Simulation summary

chalcopyrite MgSnSb$_2$, Nb$_{Sn}$ defect / r2SCAN+rVV10 with HSE06 band edges / number of unpaired electrons in the +1 charge state 0.00 / number of unpaired electrons in the 0 charge state 1 / number of unpaired electrons in the -1 charge state 2
ZnInGaO4 (R3m), Bi on Zn's site / r2SCAN with HSE06 band edges (remark: further charges may be stable) / number of unpaired electrons in the +3 charge state 0.00 / number of unpaired electrons in the +2 charge state 1 / number of unpaired electrons in the +1 charge state 0.00
BaBi$_2$B$_4$O$_{10}$ (#14), V$_{O}$ defect, site 4e at 0.44 0.12 0.41 / r2SCAN with HSE06 band edges (remark: further charges may be stable) / number of unpaired electrons in the +2 charge state 0.00 / number of unpaired electrons in the +1 charge state 1 / number of unpaired electrons in the 0 charge state 0.00
Rb2Hg2SnTe4 (C2/m), Sn vacancy / r2SCAN+rVV10 with HSE06 band edges (remark: further charges may be stable) / number of unpaired electrons in the -1 charge state 1 / number of unpaired electrons in the -2 charge state 0.00
Y4Al2O9 (P21/c), interstitial O / r2SCAN with HSE06 band edges (remark: further charges may be stable) / number of unpaired electrons in the +2 charge state 0.00 / number of unpaired electrons in the +1 charge state 1 / number of unpaired electrons in the 0 charge state 0.00 / number of unpaired electrons in the -2 charge state 0.00
B-Ta$_2$O$_5$ (#15), F$_{i}$ defect / r2SCAN with HSE06 band edges / number of unpaired electrons in the +3 charge state 2 / number of unpaired electrons in the +2 charge state 1 / number of unpaired electrons in the -1 charge state 0.00
hexagonal perovskite barium nickelate, Y incorporated on the Ba sublattice / r2SCAN with HSE06 band edges / number of unpaired electrons in the +1 charge state 0.00 / number of unpaired electrons in the 0 charge state 1
maricite-type AgMgVO$_4$, Vac$_{O}$ defect, site 4c at 0.38 0.25 0.71 / r2SCAN with HSE06 band edges (remark: further charges may be stable) / number of unpaired electrons in the +2 charge state 0.00 / number of unpaired electrons in the +1 charge state 1 / number of unpaired electrons in the 0 charge state 0.00 / number of unpaired electrons in the -1 charge state 1